Simulation summary

compound, theory, result
film of argon(111) [Fm-3m] on zinc sulfide (10-10) [P63mc] [4H polytype], r²SCAN+rVV10 with HSE06 band edges, valence band offset Ev(Ar) − Ev(ZnS) -4.44 eV; conduction band offset Ec(Ar) − Ec(ZnS) 2.53 eV
6H SiC(0001)B on Pna21 ZnGeN2(100), r²SCAN+rVV10 with HSE06 band edges, valence band offset Ev(SiC) − Ev(ZnGeN2) 0.85 eV; conduction band offset Ec(SiC) − Ec(ZnGeN2) 0.50 eV
P-4m2 CdZnTe2(112) [zincblende (110)] on I-42d AgAlSe2(101), r²SCAN+rVV10 with HSE06 band edges, valence band offset Ev(CdZnTe2) − Ev(AgAlSe2) 0.537 eV; conduction band offset Ec(CdZnTe2) − Ec(AgAlSe2) -0.246 eV
film of calcium cyanamide (01-12) [R-3m] on zinc diselenide (110) [Pa-3], r²SCAN+rVV10 with HSE06 band edges, valence band offset Ev(CaCN2) − Ev(ZnSe2) -0.97 eV; conduction band offset Ec(CaCN2) − Ec(ZnSe2) 2.23 eV
film of strontium oxide (100) [Fm-3m] on zinc metatitanate (0001) [R-3], r²SCAN+rVV10 with HSE06 band edges, valence band offset Ev(SrO) − Ev(ZnTiO3) 1.78 eV; conduction band offset Ec(SrO) − Ec(ZnTiO3) 1.79 eV
film of lanthanum oxyfluoride (100) [P4/nmm] on zinc orthostannate (001) [Imma] [spinel (100)], r²SCAN+rVV10 with HSE06 band edges, valence band offset Ev(LaOF) − Ev(Zn2SnO4) -0.30 eV; conduction band offset Ec(LaOF) − Ec(Zn2SnO4) 3.28 eV
film of KHgF3(100) [Pm-3m] on ScAlN2(010) [Pmc21] [wurtzite (10-10)], r²SCAN+rVV10 with HSE06 band edges, valence band offset Ev(KHgF3) − Ev(ScAlN2) -1.34 eV; conduction band offset Ec(KHgF3) − Ec(ScAlN2) -3.39 eV
film of calcium dialuminate (100) [C2/c] on Si3Ge(210) [P-4m2] [diamond structure (310)], r²SCAN+rVV10 with HSE06 band edges, valence band offset Ev(CaAl4O7) − Ev(Si3Ge) -3.43 eV; conduction band offset Ec(CaAl4O7) − Ec(Si3Ge) 1.63 eV
film of LiTa3O8(110) [C2/c] on yttrium orthoferrite (100) [Pnma], r²SCAN+rVV10 with HSE06 band edges, valence band offset Ev(LiTa3O8) − Ev(YFeO3) -1.35 eV; conduction band offset Ec(LiTa3O8) − Ec(YFeO3) -0.0780 eV
film of germanium dioxide (100) [P42/mnm] on BaHfN2(001) [P4/nmm], r²SCAN+rVV10 with HSE06 band edges, valence band offset Ev(GeO2) − Ev(BaHfN2) -3.70 eV; conduction band offset Ec(GeO2) − Ec(BaHfN2) -2.09 eV
P-4m2 AlGaAs2(112) [zincblende (110)] on P41212 MgAs4(100), r²SCAN+rVV10 with HSE06 band edges, valence band offset Ev(AlGaAs2) − Ev(MgAs4) -0.27 eV; conduction band offset Ec(AlGaAs2) − Ec(MgAs4) 0.08 eV
film of barium fluoride (110) [Fm-3m] on Ba4Ta2O9(0001) [P63/m], r²SCAN+rVV10 with HSE06 band edges, valence band offset Ev(BaF2) − Ev(Ba4Ta2O9) -3.01 eV; conduction band offset Ec(BaF2) − Ec(Ba4Ta2O9) 0.228 eV